Computed values

- ZnAs2 (P2_1/c, no. 14): rVV10 ΔEf -0.12 eV per atom [experimental value: formation enthalpy = -10 kcal/mol, or -0.145 eV/atom (298 K)]
- MgAgCl3 (P-31m, no. 162): N12 ⟨ε∞⟩ 3.242, zero-frequency electronic refractive index (directional average) 1.800, birefringence (ne − no) -0.075
- GeSi12C (R3m, no. 160), (0001) in-plane biaxial strain of +1.5%: GGA-PBEsol cell volume per atom 19.2 Å³/atom
- Cu2CaGeTe4 (I-42m, no. 121), under biaxial strain of -2.4% in the (100) plane, other dimensions fixed: r²SCAN (remark: without LO-TO splitting) highest optical phonon frequency at Γ 239 1/cm
- LiSr4Si4N8F (P4nc, no. 104): r2SCAN+U ΔSCF Ce³⁺ Stokes shift 0.57 eV
- TlAg3VSe4 (P-43m, no. 215): r2SCAN+rVV10 magnetic moment 0.00 μB per atom
- (In0.62Ga0.38)2O3 glass: r2SCAN with HSE06's shift (remark: a learned potential made the glass) refractive index at 633 nm 2.069
- Sn3S4 (R-3m, no. 166), p-type transport: HSE06 + SOC S (300 K, doping 1e+18 cm⁻³) 10 μV K⁻¹, S (300 K, doping 1e+19 cm⁻³) 10 μV K⁻¹, S (300 K, doping 1e+20 cm⁻³) 12 μV K⁻¹, S (300 K, doping 1e+21 cm⁻³) 9 μV K⁻¹